Simulation summary

formula, space group, system, theory, average N 1s binding energy in the initial-state approximation [eV], range of initial-state N 1s binding energies across sites [eV]
triclinic (C2HN3Cl2)(Cl2), "P-1, no. 2", element: N, "r2SCAN, initial state alone", 396.36, 1.58